DFT results

triclinic C9H11O3N (P1, No. 1) by r²SCAN+rVV10 -> C 2p electron count per atom (filled states) 2.7, DOS-weighted average of E − E_VBM over occupied C 2p states -5.47 eV, H 1s electron count per atom (filled states) 0.6, DOS-weighted average of E − E_VBM over occupied H 1s states -6.22 eV, O 2p electron count per atom (filled states) 4.5, DOS-weighted average of E − E_VBM over occupied O 2p states -4.65 eV